Computed values

A Te vacancy defect (Vac_Te) in Ag2In2Te3S in C2, monoclinic (2a (0, 0.73, 0), allowed μi giving the lowest defect ΔHf) was studied in r²SCAN+rVV10 with HSE06 band edges (remark: further charges may be stable), where its defect formation enthalpy with the Fermi energy at midgap equals 1.70 eV.
Within r²SCAN with HSE06 band edges, a F-on-Se substitution (F_Se) in OsSbSe in P21/c, monoclinic (growth conditions most conducive to defect formation) is found to have a defect formation enthalpy with the Fermi energy at midgap of 3.20 eV.
Tb on Y's site in BaY4Si5O17 in P21/m (site 4f at 0.3 0.04 0.62, in the growth that favours it most) was studied in r²SCAN with HSE06 band edges, where its defect formation enthalpy with the Fermi energy at midgap equals 0.05 eV.
Sb on Ga's site in Ga4Sb3As in P-43m (in the growth that favours it most) was studied in r²SCAN+rVV10 with HSE06 band edges (remark: further charges may be stable), where its defect formation enthalpy with the Fermi energy at midgap equals 1.44 eV.
Se vacancy in 1T-ZrSe2 in P-3m1 (in the growth that favours it most) was studied in r²SCAN+rVV10 with HSE06 band edges (remark: further charges may be stable), where its defect formation enthalpy with the Fermi energy at midgap equals 1.43 eV.
Within r²SCAN+rVV10 with HSE06 band edges, a Se vacancy defect (Vac_Se) in Ag2InAlSe4 in I-4, tetragonal (growth conditions most conducive to defect formation) is found to have a defect formation enthalpy with the Fermi energy at midgap of 1.85 eV.
Within r²SCAN with HSE06 band edges, a F-on-S substitution (F_S) in Ag2B2SeS3 in C2, monoclinic (4c site at fractional coordinates (0.26, 0.22, 0.35), growth optimized for forming this defect) is found to have a defect formation enthalpy with the Fermi energy at midgap of 1.21 eV.
Within r²SCAN with HSE06 band edges, interstitial N in SrSi7N10 in Pc (in the growth that favours it most) is found to have a defect formation enthalpy with the Fermi energy at midgap of 4.12 eV.
Within r²SCAN+rVV10 with HSE06 band edges, a N-on-O substitution (N_O) in C16H12K2O6 in P21/c, monoclinic (4e site (0.42, 0.24, 0.42), in equilibrium with the decomposition products of the host) is found to have a defect formation enthalpy with the Fermi energy at midgap of 1.18 eV.
Within r²SCAN with HSE06 band edges, a Ga self-interstitial (Ga_i) in wurtzite GaAs in P63mc, hexagonal (growth conditions most conducive to defect formation) (remark: further charges may be stable) is found to have a defect formation enthalpy with the Fermi energy at midgap of 2.30 eV.
Interstitial H in Au3ScO6 in P-1 (in equilibrium with the phases into which the crystal would decompose) was studied in r²SCAN with HSE06 band edges (remark: further charges may be stable), where its defect formation enthalpy with the Fermi energy at midgap equals 0.64 eV.
Within r²SCAN+rVV10 with HSE06 band edges, interstitial H in Mg2CdZnSe4 in I-42m (in the growth that favours it most) is found to have a defect formation enthalpy with the Fermi energy at midgap of 1.74 eV.